Simulation summary

r2SCAN meta-GGA predicts that Ga3AlPAs3 (Pmm2) (+1.5% uniaxial strain along [010]) has a cell volume per atom of 22.3 Å³/atom.

r2SCAN meta-GGA gives the magnesium rhodium tin silicide Mg4Rh2SnSi (P-6m2, #187) a per-atom electron population of the occupied Si(3p) states of 3.5 and an occupied Si 3p band center relative to the Fermi level of -3.07 eV.

r2SCAN meta-GGA gives nickel replacing copper (Ni_{Cu}) (site 2 of 2) in Cu2ZnGeTe4 (I-4, #82) (1 in 10) a lattice parameter a of 6.012 Å, a lattice constant c of 11.97 Å, an average distance from the impurity site to the 4 nearest atoms of 2.480 Å and a lattice volume change on a per-atom basis of -0.532 %.

r2SCAN meta-GGA gives Sr2MgAg16 (R3m) a zz component of the Mg electric-field-gradient tensor in its principal axis system of 0.25 ×10²¹ V/m², an asymmetry parameter of the electric field gradient at Mg of 0.00, a modulus of the magnesium nuclear quadrupole coupling e²Qq/h of 1.22 MHz and a highest Mg NQR frequency of 0.365 MHz.